{"compound": "Pd8Ga2As", "space_group": "C2/m", "method": "r2SCAN", "44 component of the elastic stiffness tensor in Voigt notation [GPa]": 50.1, "55 component of the elastic stiffness tensor in Voigt notation [GPa]": 29.9, "66 component of the elastic stiffness tensor in Voigt notation [GPa]": 44.8, "15 component of the elastic stiffness tensor in Voigt notation [GPa]": -21.0, "25 component of the elastic stiffness tensor in Voigt notation [GPa]": 11.6, "35 component of the elastic stiffness tensor in Voigt notation [GPa]": 5.4}